Calculated properties

| Crystal | Space group | System | Functional | Remark | Result |
|---|---|---|---|---|---|
| Sr2PH | P21/c | - | r2SCAN + SOC | - | valence spin splitting 0.00 meV; valence spin splitting coefficient α 0.00 eV Å; conduction spin splitting 0.00 meV; conduction spin splitting coefficient α 0.00 eV Å |
| RbPb2Ta3O10 | P4/mmm | - | r²SCAN | - | field gradient Vzz (Rb) 2.03 ×10²¹ V/m²; field gradient's asymmetry (Rb) 0.00; quadrupole coupling size (Rb) 6.56 MHz; highest NQR line (Rb) 3.28 MHz; field gradient Vzz (Pb) 4.44 ×10²¹ V/m²; field gradient's asymmetry (Pb) 0.00 |
| PdY2Sb2 | P63mc | - | r2SCAN+rVV10 | - | colour CIELAB (L*) 73; colour CIELAB (a*) 1; colour CIELAB (b*) 4; colour CIELAB (C*) 4 |
| VPt on InAs(001) | - | - | r²SCAN | - | interface energy 0.89 J/m² |
| Y4SnSe2S | Imma | - | r2SCAN+rVV10 | - | permittivity at 633 nm (ε1) 3.4; permittivity at 633 nm (ε2) 7.7 |
| Mo4S4Se3Te | P1 | P substituting for S (site 1 of 4), 1 in 8 | r2SCAN+D3(BJ)-ATM | - | computed gap between filled and empty levels 0.000 eV |
| Zn2HgSe3 | Cc | selenium on the zinc site (Se_Zn), position 4a, x/a = 0.0, y/b = 0.42, z/c = 0.0 | r2SCAN+rVV10 with HSE06 band edges | - | emission width at 300 K (electron capture at charge +1) 0.35 eV |
| AuPd | Pmma | - | r²SCAN | - | interband ε2 (0.5 eV) 33; interband ε2 (0.75 eV) 43; interband ε2 (1 eV) 38; interband ε2 (1.25 eV) 27; interband ε2 (1.5 eV) 22; interband ε2 (2 eV) 17 |
| Pbcn CaNb2O6(010) on P2/c Lu2WO6(101) | - | - | r2SCAN+rVV10 with HSE06 band edges | - | valence offset (film less substrate) 0.205 eV; conduction offset (film less substrate) 0.748 eV |
| PbSnSe2 | P4/mmm | -1.6% biaxial strain in the (001) plane | PET-OMAD-S (machine-learned potential) | without LO-TO splitting | highest zone-center phonon frequency 99 cm⁻¹ |
| PtRhZr4 | I422 | - | r²SCAN | - | mean Bader charge (Zr) 0.97 e; mean Bader charge (Rh) -1.73 e; mean Bader charge (Pt) -2.16 e |
| Ir3FeHf4 | I4/mmm | - | HSE06 | - | net magnetic moment 0.28 μB per atom |